{"formula": "Ca3PdGe3", "sg": "Cmcm", "xc": "DFT-r2SCAN", "lattice constant a [Å]": 4.265, "lattice constant b [Å]": 10.75, "lattice constant c [Å]": 13.71}
{"formula": "Zr3NbFe4", "sg": "P4/mmm, #123", "xc": "DFT-r2SCAN", "mean Bader basin volume (Zr) [Å³]": 14.3, "mean Bader basin volume (Nb) [Å³]": 15.1, "mean Bader basin volume (Fe) [Å³]": 17.0}
{"formula": "UGeO4", "sg": "I41/a", "case": "neutral Ge vacancy, 24-atom cell, from the pure elements", "xc": "PET-OMat-S (machine-learned potential)", "formation energy [eV]": -0.12}
{"formula": "CaZr5N6", "sg": "C2/m", "xc": "DFT-r2SCAN", "volume [Å³/atom]": 12.3}